Simulation summary

Formula & Space group & Functional & Result \\
\hline
Ca2Y2CAs2 & P-6m2 & DFT (PBEsol) & unit cell volume (Z = 1) 176.2 Å³ \\
Zn₂Pb₅Se₂Te₅ & R3m, no. 160 & MACE-MPA-0 (machine-learned potential) & unit cell volume (hexagonal axes) 1341 Å³; number of atoms in the cell 42 \\
diamond-cubic germanium & - & DFT (PBE) & unit cell volume 191.2 Å³; number of atoms in the cell 8; volume per atom 23.90 Å³ \\
hafnium zirconium nitride HfZr₂N & Immm, no. 71 & DFT (PBEsol) & unit cell volume (Z = 2) 140.8 Å³ \\